Simulation summary

* HgScAu in P63/mmc: DFT-HSE06 unit cell volume (6 atoms) 119.5 Å³
* Ni2IrTa3 in P4/mmm: DFT-r2SCAN unit cell volume (Z = 1) 88.19 Å³, volume per atom 14.70 Å³
* GaCu2Co2Sb in P-6m2: DFT-PBEsol unit cell volume 77.38 Å³, number of formula units Z 1
* AlAgO2 in I-42d: DFT-HSE06 unit cell volume (16 atoms) 203.9 Å³
* ZrLa3Sb5 in P63/mcm: DFT-r2SCAN unit cell volume (Z = 2) 520.4 Å³
* Li2PtCa in P4/mmm: rev-vdW-DF2 unit cell volume (4 atoms) 76.68 Å³, volume per atom 19.17 Å³
* HfZrS6 in Pm: HSE06+D3(BJ) unit cell volume 155.9 Å³, number of formula units Z 1
* Zr2TeSe in Pmc21: SevenNet-0 (machine-learned potential) unit cell volume 187.3 Å³, number of formula units Z 2, volume per atom 23.42 Å³
* HfZnO3 in R-3: OFR2 unit cell volume (hexagonal axes, 30 atoms) 342.1 Å³
* ZnPd4Sr2Ge3 in P-4m2: DFT-r2SCAN unit cell volume (10 atoms) 196.9 Å³
* HgCdTeSe in Pmm2: r2SCAN+rVV10 unit cell volume (4 atoms) 126.4 Å³
* Ta2SnS2Se4 in P3m1: r2SCAN+D3(BJ) unit cell volume (Z = 1) 207.4 Å³